Calculated properties

Crystal & Symmetry & Method & EFG V$_{zz}$ (Li) [×10²¹ V/m²] & Quadrupole asymmetry parameter for lithium & Magnitude of e²qQ/h at the Li site [MHz] & Highest NQR transition frequency for Li [MHz] \\
\hline
triclinic C$_{4}$H$_{6}$LiN$_{3}$O$_{6}$ & P$\bar{1}$ & r2SCAN+rVV10 & 0.108 & 0.87 & 0.104 & 0.058 \\